{"formula": "orthorhombic perovskite MgTiO3", "xc": "DFT-r2SCAN", "C11 [GPa]": 413, "C12 [GPa]": 112, "C13 [GPa]": 136, "C22 [GPa]": 375, "C23 [GPa]": 100, "C33 [GPa]": 333}
{"formula": "cubic YNiSb", "sg": "F-43m", "case": "Sb-site Te, at the allowed chemical potentials that minimize its formation energy", "xc": "r2SCAN with HSE06 band edges", "defect formation energy at the valence band maximum (q = +1) [eV]": 0.21, "defect formation energy at the valence band maximum (q = 0) [eV]": 0.62}
{"formula": "triclinic B17H17S2", "sg": "P-1", "xc": "r2SCAN+rVV10", "mean B Bader volume [Å³]": 6.2, "mean H Bader volume [Å³]": 10.5, "mean S Bader volume [Å³]": 25.3}
{"formula": "tetragonal Zr2SiAsTe2", "sg": "P-4m2", "case": "constrained to the Zr2GeAsTe2 lattice", "xc": "rVV10", "lowest ω_opt(Γ) (< 0 if imaginary) [cm^-1]": 85.09}
{"formula": "monoclinic MnSiB", "sg": "P21/m", "xc": "DFT-r2SCAN", "real part of the relative permittivity at 633 nm": 20, "imaginary permittivity ε″ at 633 nm": 17}
{"formula": "orthorhombic Mg2TaN3", "sg": "Cmc21", "case": "(100) facet, film thickness 10.1 Å", "xc": "DFT-HSE06", "surface electron affinity (EA) [eV]": 1.6}
{"formula": "PdAg4Au7", "sg": "P2/m", "xc": "RPBE", "remark": "on (001)", "potential of zero charge (RPBE) [V]": -0.13, "RPBE electric double-layer capacitance [μF/cm²]": 14.6}
{"formula": "orthorhombic InPO4", "sg": "Pnma", "case": "T = 300 K", "xc": "DFT-r2SCAN", "median mean free path of heat carriers [nm]": 33, "median phonon group velocity (heat-carrying modes) [km s⁻¹]": 3.0, "median relaxation time of heat-carrying phonons [ps]": 11}
{"formula": "Rb3Np3VS8", "sg": "R-3m", "xc": "r2SCAN+rVV10", "nearest-neighbour bond length d(V–S) [Å]": 2.60, "nearest-neighbour bond length d(Np–S) [Å]": 2.73, "nearest-neighbour bond length d(Rb–S) [Å]": 3.27}
{"formula": "cubic CaAlLaGa", "sg": "F-43m", "xc": "DFT-PBEsol", "mean atomic volume [Å³ per atom]": 25}
{"formula": "trigonal ordered Cd0.5Zn0.5Se", "sg": "P3m1", "case": "Se vacancy, on the 1b lattice site, (x, y, z) = (1/3, 2/3, 0.85)", "xc": "r2SCAN+rVV10 with HSE06 band edges", "remark": "further charges may be stable", "ZPL of the conduction-band-to-defect transition (initial charge state +2) [eV]": 1.02, "classical barrier height E_b for radiationless electron capture at defect charge +2 [eV]": 0.01}
{"formula": "rhombohedral La3BiO6", "sg": "R-3", "xc": "DFT-r2SCAN", "electronic dielectric constant": 4.50, "index of refraction (n)": 2.12, "double refraction": 0.048, "R (below E_g)": 0.129, "α_e [Å³ per formula unit]": 23.3, "highest polar longitudinal optical phonon frequency [cm^-1]": 533}
{"formula": "tetragonal CaCo9Si4", "sg": "I4/mcm", "xc": "DFT-r2SCAN", "mean Ca Bader volume [Å³]": 12.3, "mean Co Bader volume [Å³]": 11.9, "mean Si Bader volume [Å³]": 12.5}
{"formula": "MnFeNi14", "sg": "P4/mmm", "xc": "DFT-r2SCAN", "magnetisation μ_0M [T]": 1.12, "Fermi-level spin polarization [%]": -72}
{"formula": "n = 3 Ruddlesden-Popper Ca4Ti3O10", "xc": "DFT-r2SCAN", "mean energy of the longitudinal polar phonons [meV]": 79}
{"formula": "hexagonal ZrTiOSe", "sg": "P-6m2", "xc": "DFT-PBEsol", "remark": "without LO-TO splitting", "top zone-centre optical mode [cm^-1]": 416}